Calculated properties

Task: estimate the HSE06 result for Zr₂HfO₆ in Pnnm.
Answer: theoretical least direct gap 5.35 eV and theoretical band gap with spin-orbit coupling 5.36 eV

Task: estimate the r2SCAN + SOC result for electrons as charge carriers in ordered Mg₀.₅Cd₀.₅Te in P4̄m2.
Answer: Seebeck coefficient at 900 K (doping 1e+18 per cm³) -412 μV/K, Seebeck coefficient at 900 K (doping 1e+19 per cm³) -225 μV/K and Seebeck coefficient at 900 K (doping 1e+20 per cm³) -106 μV/K

Experimentally, HgF2 (Fm-3m) has a formation enthalpy of -422.58 kJ/mol (298 K).
Task: estimate the r2SCAN+D3(BJ) result for mercuric fluoride (HgF₂) in Fm3̄m.
Answer: formation energy -1.6 eV per atom

Q: What does r2SCAN give for Mn₄NbMg in F4̄3m?
A: The mean Bader basin volume (Mg) is 5.5 Å³, the mean Bader basin volume (Nb) is 18.6 Å³ and the mean Bader basin volume (Mn) is 15.8 Å³.

Q: What does r2SCAN+rVV10 shifted to the HSE06 gap give for TlAsS₂ in P2₁/c?
A: The refractive index at long wavelengths is 2.81, the electronic permittivity is 7.91, the refractive index at 589 nm is 3.19, the birefringence at long wavelengths is 0.208, the birefringence at 589 nm is 0.279 and the onset of direct absorption at 1 per μm is 2.39 eV.

Task: estimate the r2SCAN result for GaAuMgLa in F4̄3m.
Answer: colour CIELAB (L*) 83, colour CIELAB (a*) 1, colour CIELAB (b*) 10 and colour CIELAB (C*) 11

Q: What does r2SCAN + SOC give for ordered Ba₁.₅Sr₀.₅Sn in Ibam (remark: The undoped crystal's own electrons and holes change the coefficient by 10 μV/K or more up to 10¹⁸ per cm³ at 300 K, up to 10¹⁹ at 600 K and up to 10²⁰ at 900 K, and the second set's often at heavier doping and lower temperature too. Those values hang on the gap, and on giving electrons and holes the same relaxation time. r2SCAN usually makes a gap too narrow)?
A: The undoped Seebeck coefficient (c, 300 K) is -102 μV/K, the undoped Seebeck coefficient (c, 600 K) is 38 μV/K and the undoped Seebeck coefficient (c, 900 K) is 102 μV/K.

Q: What does r2SCAN give for IrRu₂B₂ in P4/mbm?
A: The formation energy is -0.1 eV per atom.